DFT results

formula	space group	system	functional	remark	result
monoclinic La5Ga2	C2/c	-	r²SCAN	-	atomic volume 33 Å³ per atom
monoclinic NbV2Zn3	C2/m	-	GGA-PBEsol	-	wavenumber of the lowest-lying optical phonon at the Brillouin zone centre (negative if imaginary) 145.6 cm⁻¹
monoclinic UTeBr3	P2/c	-	r2SCAN+rVV10	-	computed min. direct gap 0.46 eV; computed energy gap including spin-orbit interaction 0.30 eV
Pr3IrO7	Cmcm	-	r²SCAN	-	antiferromagnetic ordering temperature in the absence of 4f moments 16 K; molecular-field ordering temperature without the contribution of the 4f moments 59 K; θCW without 4f moments -76 K
Cd2La3YO8	Amm2	-	DFT-LDA	-	atomic volume 15 Å³ per atom
trigonal BiSnTaO6	P-31c	-	r²SCAN	-	ab-plane effective electron mass 0.39 m₀; me*[001] 0.93 m₀
monoclinic bismuth tantalate	P2/c	-	r2SCAN+rVV10	-	CBM effective mass 1.60 m₀
cubic zinc sulphide	F-43m	temperature: 300, grain: 20	Boltzmann equation in PET-MAD, on a structure that the potential relaxed and DFT didn't	-	average lattice thermal conductivity at 300 K for a grain size of 20 nm (BTE, machine-learning potential) 4.66 W/mK
Cmcm ScSi(010) on P63/mmc NiAs(10-11)	-	-	r2SCAN+rVV10	-	interface separation energy 3.25 J/m^2; shortest nearest-neighbor distance across the interface 2.17 angstrom; work function difference (film minus the substrate) -2.09 eV
Ga2AlSb3	I-4m2	electrons	HSE06+SOC	-	300 K Seebeck coefficient when doped to 1e+18 carriers per cubic centimeter -392 uV/K; 300 K Seebeck coefficient when doped to 1e+19 carriers per cubic centimeter -251 uV/K; 300 K Seebeck coefficient when doped to 1e+20 carriers per cubic centimeter -102 uV/K; 300 K Seebeck coefficient when doped to 1e+21 carriers per cubic centimeter -31 uV/K
tetragonal Zr5Co	P4/mmm	+4.5% [100]/[001] shear strain	HSEsol	-	DOS near EF (about ±0.2 eV) 0.785 states/eV per atom; E(ε) − E(0) 6.697 meV atom⁻¹; shear stress τ 2.425 GPa
triclinic Sm3Re2O9	P-1	-	r²SCAN	4f levels left out	computed min. direct gap 0.48 eV; computed energy gap including spin-orbit interaction 0.28 eV; computed Eg^dir (with SOC) 0.47 eV
PdAuGa2	P21/m	-	r²SCAN	-	spectral reflectance R(λ) at 450 nm 61 %; spectral reflectance R(λ) at 550 nm 69 %; spectral reflectance R(λ) at 633 nm 68 %; spectral reflectance R(λ) at 650 nm 67 %
monoclinic Lu5Os2O12	C2/m	-	HSE	-	highest Os on-site moment magnitude within atom-centered spheres 0.75 μB; highest O on-site moment magnitude within atom-centered spheres 0.12 μB
hexagonal Ca6GaN5	P6_3/mcm	Ca-on-Ga antisite defect	r2SCAN with HSE06 band edges	-	unpaired-spin count for q = +2 1; unpaired-spin count for q = 0 1; unpaired-spin count for q = -1 0.00
Rb3Bi2SbF12	Pna21	-	r²SCAN	-	electronic dielectric constant 2.60; lowest zone-centre optical mode frequency 27 cm⁻¹; highest Γ-point phonon frequency including LO–TO splitting 535 cm⁻¹